tetragonal SnAuTi<sub>2</sub> in I4/mmm, no. 139
functional: r²SCAN
unit cell volume: 143.7 Å³
number of atoms in the cell: 8